r²SCAN gives Pt2Si3 (P63/mmc) a cell volume of 159.0 Å³, a number of atoms in the cell of 10 and a volume per atom of 15.90 Å³. GGA-PBEsol gives silver oxide (Ag3O) (P-31m) a unit cell volume of 118.1 Å³ and a number of atoms in the cell of 8. GGA-PBEsol predicts that PdPtGaAl intermetallic (P4mm) has a cell volume (Z = 1) of 57.53 Å³. GGA-PBEsol gives TiIrGe (P-6m2) a unit cell volume of 44.21 Å³ and a number of atoms in the cell of 3. r²SCAN gives TiAu3 intermetallic (I4/mmm) a conventional cell volume of 136.2 Å³ and a number of atoms in the cell of 8. SevenNet-0 (machine-learned potential) gives lead scandium bismuth oxide (Pb2ScBiO6) (Fm-3m) a volume of the unit cell of 585.7 Å³ and a number of formula units Z of 4. rev-vdW-DF2 gives zirconium bromide (ZrBr2) (R3m) a unit cell volume (hexagonal axes, 9 atoms) of 222.7 Å³ and a volume per atom of 24.74 Å³. r²SCAN gives SrAu4Sb (F-43m) a unit cell volume (Z = 4) of 520.1 Å³. LDA gives Ti2W3 (R-3m) a cell volume V (hexagonal axes, Z = 3) of 229.3 Å³. r²SCAN+rVV10 predicts that potassium cerium manganese telluride (KCeMnTe3) (Cmcm) has a unit cell volume of 836.4 Å³ and a number of atoms in the cell of 24. PET-OMAD-S+D3(BJ) (machine-learned potential) predicts that AgAlCl4 (I-4) (remark: doubtful: it relaxed to a cell whose proportions differ from the given one's by over 8%) has a unit cell volume (Z = 2) of 299.6 Å³. r²SCAN predicts that zirconium cobalt boride (ZrCoB4) (Cmmm) has a cell volume V (24 atoms) of 209.5 Å³. SevenNet-l3i5 (machine-learned potential) gives gamma-Si3N4 (Fd-3m) a conventional cell volume of 472.4 Å³, a number of formula units Z of 8 and a volume per atom of 8.436 Å³. GGA-PBE predicts that SnGeSi (P3m1) has a conventional cell volume (12 atoms) of 318.9 Å³ and a volume per atom of 26.58 Å³. HSE12s predicts that Y2ScRh3Ni3In3 (Imm2) has a volume of the unit cell of 406.7 Å³, a number of atoms in the cell of 24 and a volume per atom of 16.95 Å³. optB88-vdW predicts that MnSe (P63/mmc) (remark: not the ground state; doubtful) has a cell volume of 79.91 Å³ and a number of formula units Z of 2. GGA-PBEsol gives Ni3Sn-type LaAl3 (P63/mmc) a cell volume of 173.8 Å³ and a number of atoms in the cell of 8. GGA-PBE predicts that Ta2MoHg intermetallic (Fm-3m) has a cell volume V (Z = 4) of 289.0 Å³ and a volume per atom of 18.06 Å³. r²SCAN predicts that HfTiTa2Cr2 intermetallic (C2/m) has a volume of the conventional unit cell of 193.6 Å³ and a number of formula units Z of 2. PET-OMat-S (machine-learned potential) predicts that Fe2Co7Pd intermetallic (P3m1) has a volume of the unit cell of 115.5 Å³, a number of formula units Z of 1 and a volume per atom of 11.55 Å³. r²SCAN gives Ba2SrSi (Pnma) a volume of the conventional unit cell of 705.1 Å³, a number of atoms in the cell of 16 and a volume per atom of 44.07 Å³. r²SCAN predicts that ordered BaZr0.5Ti0.5O3 (Fm-3m) has a volume of the unit cell of 549.4 Å³ and a number of atoms in the cell of 40. PET-MAD-S 1.6 (machine-learned potential) predicts that MgTa2Zr (P4mm) has a volume of the conventional unit cell of 80.47 Å³, a number of atoms in the cell of 4 and a volume per atom of 20.12 Å³. HISS predicts that Ca2Rh intermetallic (I4/mcm) has a volume of the conventional unit cell of 313.5 Å³ and a number of atoms in the cell of 12. vdW-DF-cx predicts that AlB2-type TbB2 has a unit cell volume of 36.36 Å³ and a number of formula units Z of 1. GGA-PBE gives Fe7Pt (Im-3m) a unit cell volume of 199.0 Å³ and a number of atoms in the cell of 16. r²SCAN gives lanthanum copper gallium silicide (LaCu2GaSi) (P4/nmm) a volume of the conventional unit cell (Z = 2) of 176.0 Å³. r²SCAN+D3(BJ) gives InGa3Te3S (P3m1) a unit cell volume of 235.7 Å³, a number of atoms in the cell of 8 and a volume per atom of 29.46 Å³. r²SCAN predicts that barium magnesium gold germanide (BaMg2AuGe) (I4mm) has a unit cell volume (Z = 2) of 248.9 Å³. r²SCAN predicts that dysprosium scandium sulfide (Dy3ScS6) (R3) has a cell volume (hexagonal axes) of 724.2 Å³, a number of atoms in the cell of 30 and a volume per atom of 24.14 Å³. LAK gives terbium indium oxide (TbInO3) (P63cm) a cell volume of 435.3 Å³, a number of formula units Z of 6 and a volume per atom of 14.51 Å³. GGA-PBEsol gives barium strontium platinum telluride (BaSr3Pt4Te4) (C2/m) a unit-cell volume of 632.2 Å³, a number of formula units Z of 2 and a volume per atom of 26.34 Å³.